Crystal; Symmetry; Theory; Result
Pb2ZrTiO6; #99; GGA-PBEsol; "unit-cell volume (10 atoms) 135.3 Å³; volume per atom 13.53 Å³"
SnSiGe2; #115; PET-OMat-S (machine-learned potential); unit-cell volume (4 atoms) 102.8 Å³